{"formula": "plutonium monoantimonide", "sg": "#123", "xc": "r2SCAN+rVV10", "colour CIELAB (L*)": 74, "colour CIELAB (a*)": 1, "colour CIELAB (b*)": 14, "colour CIELAB (C*)": 14}
{"formula": "ScHf3Te8", "sg": "R-3m", "xc": "r2SCAN+rVV10", "colour CIELAB (L*)": 71, "colour CIELAB (a*)": 1, "colour CIELAB (b*)": 23, "colour CIELAB (C*)": 23}
{"formula": "La4B2N5", "sg": "#12", "xc": "DFT (r2SCAN)", "colour CIELAB (L*)": 56, "colour CIELAB (a*)": -1, "colour CIELAB (b*)": -3, "colour CIELAB (C*)": 3}
{"formula": "WTa8", "sg": "#139", "xc": "DFT (r2SCAN)", "colour CIELAB (L*)": 71, "colour CIELAB (a*)": 4, "colour CIELAB (b*)": -1, "colour CIELAB (C*)": 4}
{"formula": "Ba8PdAu2N", "sg": "Cmmm", "xc": "DFT (r2SCAN)", "colour CIELAB (L*)": 71, "colour CIELAB (a*)": 3, "colour CIELAB (b*)": 14, "colour CIELAB (C*)": 14}
{"formula": "AgCu3", "sg": "#12", "xc": "DFT (r2SCAN)", "colour CIELAB (L*)": 86, "colour CIELAB (a*)": 2, "colour CIELAB (b*)": 10, "colour CIELAB (C*)": 10}
{"formula": "BiSn4Te5", "sg": "I4/m", "xc": "r2SCAN+rVV10", "colour CIELAB (L*)": 89, "colour CIELAB (a*)": 3, "colour CIELAB (b*)": 1, "colour CIELAB (C*)": 3}
{"formula": "W2Ta3", "sg": "#139", "xc": "DFT (r2SCAN)", "colour CIELAB (L*)": 78, "colour CIELAB (a*)": 0.00, "colour CIELAB (b*)": 3, "colour CIELAB (C*)": 3}
{"formula": "ZrW4Mo5", "sg": "P4/mmm", "xc": "DFT (r2SCAN)", "colour CIELAB (L*)": 81, "colour CIELAB (a*)": 3, "colour CIELAB (b*)": 5, "colour CIELAB (C*)": 6}
{"formula": "GaNi6Ge", "sg": "#123", "xc": "DFT (r2SCAN)", "colour CIELAB (L*)": 87, "colour CIELAB (a*)": -3, "colour CIELAB (b*)": 6, "colour CIELAB (C*)": 7}
{"formula": "ZnAuRhMg", "sg": "#216", "xc": "DFT (r2SCAN)", "colour CIELAB (L*)": 76, "colour CIELAB (a*)": 6, "colour CIELAB (b*)": 11, "colour CIELAB (C*)": 13}
{"formula": "Tb6Ni2Sn", "sg": "Immm", "xc": "DFT (r2SCAN)", "colour CIELAB (L*)": 77, "colour CIELAB (a*)": 3, "colour CIELAB (b*)": 1, "colour CIELAB (C*)": 3}
{"formula": "ordered SnTe0.75S0.25", "sg": "#166", "xc": "r2SCAN+rVV10", "colour CIELAB (L*)": 87, "colour CIELAB (a*)": 0.00, "colour CIELAB (b*)": 0.00, "colour CIELAB (C*)": 0.00}
{"formula": "Tl2PdSr", "sg": "#63", "xc": "DFT (r2SCAN)", "colour CIELAB (L*)": 80, "colour CIELAB (a*)": -1, "colour CIELAB (b*)": 4, "colour CIELAB (C*)": 4}
{"formula": "Ca2InGe2", "sg": "P4/mbm", "xc": "DFT (r2SCAN)", "colour CIELAB (L*)": 75, "colour CIELAB (a*)": 0.00, "colour CIELAB (b*)": -2, "colour CIELAB (C*)": 2}
{"formula": "Y3PtAu2", "sg": "P4/mmm", "xc": "DFT (r2SCAN)", "colour CIELAB (L*)": 67, "colour CIELAB (a*)": 12, "colour CIELAB (b*)": 10, "colour CIELAB (C*)": 16}
{"formula": "Ga2Cu3Dy", "sg": "#191", "xc": "DFT (r2SCAN)", "colour CIELAB (L*)": 77, "colour CIELAB (a*)": 0.00, "colour CIELAB (b*)": 11, "colour CIELAB (C*)": 11}
{"formula": "InCuCoHf", "sg": "#216", "xc": "DFT (r2SCAN)", "colour CIELAB (L*)": 72, "colour CIELAB (a*)": 4, "colour CIELAB (b*)": -1, "colour CIELAB (C*)": 5}
{"formula": "Pt8Ca2Si", "sg": "#38", "xc": "DFT (r2SCAN)", "colour CIELAB (L*)": 83, "colour CIELAB (a*)": 0.00, "colour CIELAB (b*)": 4, "colour CIELAB (C*)": 4}
{"formula": "HfZrCSb", "sg": "P63mc", "xc": "DFT (r2SCAN)", "colour CIELAB (L*)": 77, "colour CIELAB (a*)": 5, "colour CIELAB (b*)": 7, "colour CIELAB (C*)": 9}
{"formula": "PtNi3", "sg": "#139", "xc": "DFT (r2SCAN)", "colour CIELAB (L*)": 87, "colour CIELAB (a*)": -1, "colour CIELAB (b*)": 0.00, "colour CIELAB (C*)": 1}
{"formula": "Ga6Pt9Ca2", "sg": "#191", "xc": "DFT (r2SCAN)", "colour CIELAB (L*)": 85, "colour CIELAB (a*)": 0.00, "colour CIELAB (b*)": 4, "colour CIELAB (C*)": 4}
{"formula": "Sn4Cu4YLa", "sg": "#99", "xc": "DFT (r2SCAN)", "colour CIELAB (L*)": 79, "colour CIELAB (a*)": 0.00, "colour CIELAB (b*)": 1, "colour CIELAB (C*)": 1}
{"formula": "Ni2CoHf", "sg": "#123", "xc": "DFT (r2SCAN)", "colour CIELAB (L*)": 84, "colour CIELAB (a*)": -5, "colour CIELAB (b*)": 3, "colour CIELAB (C*)": 6}
{"formula": "Pt2PdSc3", "sg": "#164", "xc": "DFT (r2SCAN)", "colour CIELAB (L*)": 76, "colour CIELAB (a*)": -6, "colour CIELAB (b*)": 38, "colour CIELAB (C*)": 38}
{"formula": "Sn2Zn3CuPt", "sg": "#194", "xc": "DFT (r2SCAN)", "colour CIELAB (L*)": 86, "colour CIELAB (a*)": 0.00, "colour CIELAB (b*)": 1, "colour CIELAB (C*)": 1}
{"formula": "Zn4AuPt3Sr2", "sg": "#115", "xc": "DFT (r2SCAN)", "colour CIELAB (L*)": 84, "colour CIELAB (a*)": -1, "colour CIELAB (b*)": 11, "colour CIELAB (C*)": 11}
{"formula": "Al2Pd4Sr3", "sg": "#12", "xc": "DFT (r2SCAN)", "colour CIELAB (L*)": 80, "colour CIELAB (a*)": 4, "colour CIELAB (b*)": 12, "colour CIELAB (C*)": 13}
{"formula": "Sn3Ru2Sr", "sg": "#63", "xc": "DFT (r2SCAN)", "colour CIELAB (L*)": 70, "colour CIELAB (a*)": 5, "colour CIELAB (b*)": 1, "colour CIELAB (C*)": 5}
{"formula": "Al3AgCa4", "sg": "#25", "xc": "DFT (r2SCAN)", "colour CIELAB (L*)": 83, "colour CIELAB (a*)": 2, "colour CIELAB (b*)": 1, "colour CIELAB (C*)": 2}
{"formula": "La5SrN6", "sg": "#12", "xc": "DFT (r2SCAN)", "colour CIELAB (L*)": 53, "colour CIELAB (a*)": 0.00, "colour CIELAB (b*)": 1, "colour CIELAB (C*)": 1}
{"formula": "AlCr6Ge", "sg": "#200", "xc": "DFT (r2SCAN)", "colour CIELAB (L*)": 78, "colour CIELAB (a*)": 1, "colour CIELAB (b*)": 0.00, "colour CIELAB (C*)": 1}